MgMoN2 (P63mc) by r²SCAN → frequency of the lowest Γ-point optical mode (negative values denote imaginary frequencies) -78.55 cm^-1
rhombohedral AuAgCl₆ (R3̄, #148), -1.5% (0001) biaxial strain by N12 → frequency of the lowest Γ-point optical mode (negative values denote imaginary frequencies) 72.86 cm^-1
hexagonal NbAuAl (P6̄m2, #187), fixed HfAuAl cell by GAM → frequency of the lowest Γ-point optical mode (negative values denote imaginary frequencies) 75.21 cm^-1
orthorhombic MgCd₂Zn₃S₆ (Pmm2, #25) by PET-OMAD-S+D3(BJ) (machine-learned potential) → frequency of the lowest Γ-point optical mode (negative values denote imaginary frequencies) 38.98 cm^-1, mean κ_lat (T = 300 K) 7.739 W/(m K), average κL at 300 K (isotopically pure) 8.077 W/(m K)